First-principles data

Compound; Symmetry; Theory; Fröhlich polaron constant α of conduction electrons; Conduction-band polaron binding energy [meV]; Polaronic electron mass [m0]; Fröhlich coupling constant α for holes; Binding energy E_pol of a hole polaron [meV]; Average ħω_LO [meV]
triclinic AgIn3Se5; P1; r²SCAN+rVV10 and r²SCAN; 0.354; 7.9; 0.12; 0.794; 18; 22